DFT results

Task: estimate the r²SCAN+rVV10 result for Mg2AgGaSe4 (I-42m, no. 121).
Answer: median of the optical transition energies 6.042 eV

Task: estimate the HSE06 result for Cu2AlBS4 (C2, no. 5).
Answer: median of the optical transition energies 7.665 eV

Q: What does LAK give for α-PbO2-type SnO2 (Pbcn) (-2.4% uniaxial strain along [001])?
A: The median of the optical transition energies is 10.35 eV.

Task: estimate the HSE06+BSE result for Li2YAsO4 (P2/m, no. 10).
Answer: median of the optical transition energies 6.025 eV

Task: estimate the r²SCAN result for ordered Cd0.8Zn0.2S (I-4m2, no. 119) (-2.4% biaxial strain in the (001) plane, other dimensions held).
Answer: median of the optical transition energies 6.509 eV, ΔE vs. the undeformed cell 13.24 meV/atom and ⟨σ_∥⟩ (tension positive) -3.565 GPa

Task: estimate the HSE06 result for InAl2As3 (Cm, no. 8) (Imm2 order).
Answer: median of the optical transition energies 5.017 eV and configurational energy (Cc ordering taken as zero) 1.298 meV/atom

Q: What does mTASK give for PtC2O4 (P21/c, no. 14)?
A: The median of the optical transition energies is 8.650 eV.

Task: estimate the r²SCAN result for tetragonal strontium stannate (at 3 GPa).
Answer: median of the optical transition energies 9.747 eV

Task: estimate the revTPSS result for ordered YGa2Sc0.5Al0.5N4 (Amm2, no. 38).
Answer: median of the optical transition energies 5.788 eV

Task: estimate the r²SCANh result for MgGa2SnN4 (Fmm2, no. 42).
Answer: median of the optical transition energies 7.957 eV

Q: What does HSE06+BSE give for SnPbMg2Se2Te2 (P3m1, no. 156) (-3% biaxial strain in the (0001) plane, other dimensions held)?
A: The median of the optical transition energies is 3.838 eV.

Q: What does EV93 give for La2MoO6 (I-42m, no. 121)?
A: The median of the optical transition energies is 7.776 eV.